Computed values

Crystal & Symmetry & Functional & Result \\
\hline
Pb5SeTe4 & C2/m & PET-MAD-S 1.6 (machine-learned potential) & unit cell volume 680.2 Å³; number of atoms in the cell 20 \\
Ta$_{3}$Ge & I$\bar{4}$ & DFT (r2SCAN) & unit cell volume 553.0 Å³; number of atoms in the cell 32 \\
CaSc$_{2}$Si$_{2}$O$_{8}$ & P$\bar{3}$c1 & rigid-ion Morse (force field) & unit cell volume (Z = 2) 382.3 Å³; volume per atom 14.70 Å³ \\
pyrochlore Sn$_{2}$Ta$_{2}$O$_{7}$ & - & MS2 & unit cell volume 1200 Å³; number of atoms in the cell 88; volume per atom 13.64 Å³ \\
Pd$_{5}$Ni & C2/m & hybrid DFT (HSE06) & unit cell volume (12 atoms) 175.6 Å³ \\
YPo & P6$_{3}$/mmc & DFT (r2SCAN) & unit cell volume 127.9 Å³; number of formula units Z 2; volume per atom 31.96 Å³ \\
LuIrB4 & Cmmm & DFT (r2SCAN) & unit cell volume 238.6 Å³; number of formula units Z 4; volume per atom 9.940 Å³ \\
NaScMnH$_{7}$ & P1 & DFT-PBE & unit cell volume 81.90 Å³; number of formula units Z 1 \\